DFT-r2SCAN gives perovskite SrHfS3 (Pnma) an axial strain ε$_a$ (%) at a volume strain of 1% of 0.25, a percentage b-axis strain at 1% volumetric strain of 0.30 and a percentage change in lattice constant c for a volume change of 1% of 0.44.

DFT-r2SCAN gives M-type gadolinium tantalate an axial strain ε$_a$ (%) at a volume strain of 1% of 0.31, a percentage b-axis strain at 1% volumetric strain of 0.47 and a percentage change in lattice constant c for a volume change of 1% of 0.25.

DFT-r2SCAN predicts that monoclinic barium calcium tungstate (Ba$_2$CaWO$_6$) (C2/m, No. 12) has an axial strain ε$_a$ (%) at a volume strain of 1% of 0.33, a percentage b-axis strain at 1% volumetric strain of 0.34 and a percentage change in lattice constant c for a volume change of 1% of 0.31.

DFT-r2SCAN gives monoclinic Ba$_2$Ho(BO$_3$)$_2$Cl (P2$_1$/m, No. 11) an axial strain ε$_a$ (%) at a volume strain of 1% of 0.19, a percentage b-axis strain at 1% volumetric strain of 0.19 and a percentage change in lattice constant c for a volume change of 1% of 0.58.

DFT-r2SCAN gives orthorhombic LuY$_7$O$_{12}$ (I2$_1$2$_1$2$_1$, No. 24) an axial strain ε$_a$ (%) at a volume strain of 1% of 0.34, a percentage b-axis strain at 1% volumetric strain of 0.33 and a percentage change in lattice constant c for a volume change of 1% of 0.33.

r2SCAN+rVV10 predicts that rhombohedral Ba$_3$Bi$_2$Te$_2$S$_4$ (R$\bar{3}$m, No. 166) has an axial strain ε$_a$ (%) at a volume strain of 1% of 0.23 and a percentage change in lattice constant c for a volume change of 1% of 0.54.

r2SCAN+rVV10 gives tetragonal BiIn$_2$S$_4$ (P4/nnc, No. 126) an axial strain ε$_a$ (%) at a volume strain of 1% of 0.42 and a percentage change in lattice constant c for a volume change of 1% of 0.17.

r2SCAN+rVV10 predicts that Te2SO7 (Pmn21) has an axial strain ε$_a$ (%) at a volume strain of 1% of 0.08, a percentage b-axis strain at 1% volumetric strain of 0.12 and a percentage change in lattice constant c for a volume change of 1% of 0.80.